When Ti2AlGe2 (space group Pmmn, no. 59) is calculated with r²SCAN, the formation energy is -0.52 eV per atom. When YGa2 (space group P6/mmm) is calculated with r²SCAN+rVV10, the width of the hyperbolic range of photon energy is 0.00 eV, the chroma C* is 3, the lightness L* is 74, the redness a* is -1, the yellowness b* is 3 and the least plasma energy over polarisations is 4.24 eV. When RbLiMnTe2 (space group I-4m2, no. 119) is calculated with r²SCAN linear response, mean field, the mean-field Néel temperature by linear response is 294 K. We ran PBE+D3(BJ) on a two-dimensional crystal of scandium(III) telluride (Sc2Te3) (space group R-3m, no. 166) (layer count 3) and found that its cleavage energy is 0.46 J/m².